Computed values

Compound	Symmetry	Theory	Remark	Result
CdAsTe3	C2/m, No. 12	PBE+D3(BJ)	-	unit-cell volume (Z = 4) 618.7 Å³; volume per atom 30.93 Å³
HfTaPb5Te	P4/nmm, No. 129	r2SCAN+rVV10	-	unit-cell volume 447.8 Å³; number of atoms in the cell 16
Mn3Pt2	P4/mmm	GGA-PBEsol	not the ground state; doubtful	unit-cell volume (Z = 2) 136.1 Å³
AgZnF3	R-3c, No. 167	r²SCAN	-	unit-cell volume (hexagonal axes, 30 atoms) 372.6 Å³
PbCa3O4	Pm-3m, No. 221	GGA-PBEsol	-	unit-cell volume 117.5 Å³; number of atoms in the cell 8
orthorhombic PtSi	Pnma	DFT-LDA	-	unit-cell volume (Z = 4) 117.9 Å³; volume per atom 14.74 Å³
IrCo2PdGa4	R-3m, No. 166	HSE12s	doubtful	unit-cell volume (hexagonal axes) 330.5 Å³; number of formula units Z 3; volume per atom 13.77 Å³
theta-Al2Cu	I4/mcm, No. 140	r²SCAN	-	unit-cell volume 172.5 Å³; number of atoms in the cell 12; volume per atom 14.38 Å³
CsKPdI2Cl2	P2/m, No. 10	r²SCAN	-	unit-cell volume (Z = 1) 264.4 Å³
NdAlO3	R-3c, No. 167	r2SCAN+D4	-	unit-cell volume (hexagonal axes) 316.2 Å³; number of formula units Z 6; volume per atom 10.54 Å³
BaGe2H	P4/nmm	r2SCAN+rVV10	-	unit-cell volume 172.6 Å³; number of formula units Z 2; volume per atom 21.57 Å³
NaCuHf2Se5	Cmcm	r²SCAN	-	unit-cell volume 852.8 Å³; number of formula units Z 4
CoBe2	Fd-3m	r²SCAN	-	unit-cell volume 200.4 Å³; number of atoms in the cell 24
HgPd2Ag	Fm-3m, No. 225	AM05	-	unit-cell volume (Z = 4) 261.1 Å³
C15H18O4S	P-1, No. 2	r2SCAN+rVV10	-	unit-cell volume 678.7 Å³; number of atoms in the cell 76; volume per atom 8.930 Å³
BaCaZr2O6	I-42m	MACE-MPA-0 (machine-learned potential)	-	unit-cell volume (20 atoms) 289.4 Å³
WSi	P2_13, No. 198	r²SCAN	-	unit-cell volume 114.8 Å³; number of atoms in the cell 8
Sc2CoRu2Ir	C2/m, No. 12	HSE	-	unit-cell volume 189.9 Å³; number of atoms in the cell 12; volume per atom 15.82 Å³
LaCu3As2	C2/m, No. 12	r²SCAN	-	unit-cell volume 209.6 Å³; number of formula units Z 2
Pb5Ge3O8	Cm, No. 8	MACE-MPA-0 (machine-learned potential)	-	unit-cell volume (32 atoms) 617.2 Å³
BaTeS3	Pnma, No. 62	r2SCAN+rVV10	-	unit-cell volume 564.8 Å³; number of formula units Z 4
Co2FeSi	Fm-3m, No. 225	SevenNet-l3i5 (machine-learned potential)	-	unit-cell volume (16 atoms) 178.4 Å³
CoPd2CuGe2	Pmn2_1, No. 31	r²SCAN	-	unit-cell volume (Z = 2) 163.9 Å³
Ti16Sn3RuO40	P1, No. 1	r²SCAN	-	unit-cell volume 642.6 Å³; number of atoms in the cell 60